DFT results

[DFT-PBEsol] NaAgCdPbO4 (I-4, no. 82): unit cell volume (Z = 2) = 266.1 Å³
[HISS+SOC] TiIrGe (F-43m): unit cell volume = 203.6 Å³, number of atoms in the cell = 12
[DFT-PBEsol] Ti2Nb3MoSi2 (C2, no. 5): unit-cell volume = 246.8 Å³, number of formula units Z = 2
[mBEEF] MgCoSb (F-43m, no. 216): volume of the unit cell (12 atoms) = 211.5 Å³
[hybrid DFT (HSE06)] Y2(CN2)3 (C2/m, no. 12): cell volume V (Z = 2) = 280.5 Å³
[DFT-PBEsol] MgIr2CoC (P4/mmm, no. 123): unit cell volume (5 atoms) = 61.51 Å³
[r2SCAN+D3(BJ)] β-TiBr3 (P6_3/mcm, no. 193): unit cell volume = 223.2 Å³, number of formula units Z = 2
[DFT (r2SCAN)] Ta3W2 (R-3m, no. 166): unit cell volume (hexagonal axes) = 256.0 Å³, number of formula units Z = 3
[r2SCAN+U] Mg8Ni3Mn2O13 (P1, no. 1): cell volume V = 247.5 Å³, number of atoms in the cell = 26
[hybrid DFT (HSE06)] IrSi (P4/nmm, no. 129): unit cell volume (4 atoms) = 54.76 Å³, volume per atom = 13.69 Å³
[DFT (r2SCAN)] HfFe (Pm-3m): volume of the conventional unit cell = 30.74 Å³, number of atoms in the cell = 2
[DFT-PBEsol] wurtzite AlAs (P63mc): conventional cell volume (Z = 2) = 91.85 Å³
[PET-OMat-S (machine-learned potential)] Ag2AlGaS2Te2 (C2, no. 5): unit-cell volume = 422.7 Å³, number of formula units Z = 2, volume per atom = 26.42 Å³
[r2SCAN+rVV10] NbSn2 (I4/mcm): cell volume V (12 atoms) = 266.5 Å³
[DFT (r2SCAN)] HfRh3C (Pm-3m, no. 221): volume of the unit cell (5 atoms) = 68.50 Å³
[DFT (r2SCAN)] Ta5P4 (I4/m): cell volume V = 314.1 Å³, number of atoms in the cell = 18
[DFT-PBEsol] Sc6AlB2Sb (P4/mmm, no. 123): cell volume V (Z = 1) = 193.3 Å³, volume per atom = 19.33 Å³
[r2SCAN+rVV10] LiIrS2 (P3m1): volume of the conventional unit cell = 68.08 Å³, number of formula units Z = 1, volume per atom = 17.02 Å³
[PET-MAD-S 1.6 (machine-learned potential)] TiGa (Amm2, no. 38): cell volume (Z = 6) = 186.6 Å³, volume per atom = 15.55 Å³
[DFT (r2SCAN)] MnRu4AlB2 (P-6m2, no. 187): volume of the conventional unit cell = 96.24 Å³, number of formula units Z = 1
[DFT (r2SCAN)] Ba2CrNbO6 (R-3m, no. 166): unit cell volume (hexagonal axes) = 827.4 Å³, number of atoms in the cell = 60
[PET-OMat-S (machine-learned potential)] LaCuSb (P6_3/mmc, no. 194): volume of the conventional unit cell (Z = 4) = 297.7 Å³, volume per atom = 24.81 Å³
[MACE-MPA-0 (machine-learned potential)] VH4O2Cl2 (C2/m, no. 12) (remark: not the ground state; doubtful: it relaxed to a cell whose proportions differ from the given one's by over 8%): cell volume V = 248.3 Å³, number of atoms in the cell = 18
[DFT (r2SCAN)] FeNiGe (F-43m): unit cell volume = 170.0 Å³, number of atoms in the cell = 12